DFT results

crystal & space group & theory & result \\
\hline
wolframite InTaO4 & P2/c & r²SCAN & unit cell volume 145.1 Å³; number of formula units Z 2 \\
AuCuBa₂O₄ & P4/mmm, #123 & GGA-PBEsol & unit cell volume (8 atoms) 132.4 Å³ \\